Simulation summary

| Formula | Symmetry | Functional | Result |
|---|---|---|---|
| Cu2Co3PtAl2 | No. 47 | PBEsol+DMFT | γel 100.56 mJ/(mol K²) |
| MnSTe | No. 216 | PBEsol+DMFT | γel 1.326 mJ/(mol K²) |
| YMn5Al7 | No. 8 | DFT-r2SCAN | energy above hull (E_hull) 60 meV per atom; cohesive energy of the solid 3.82 eV atom⁻¹; electronic density of states at the Fermi level N(EF) 0.55 per eV per atom; γ_band 17.0 mJ/(mol K²); density 4.52 g/cc |
| BiFe2ScO6 | No. 146 | r²SCAN+U | phonon entropy Sph(50 K) 14 J/(mol K); phonon entropy Sph(100 K) 49 J/(mol K); phonon entropy Sph(200 K) 132 J/(mol K); phonon entropy Sph(298 K) 204 J/(mol K); phonon entropy Sph(600 K) 359 J/(mol K); phonon entropy Sph(1000 K) 481 J/(mol K) |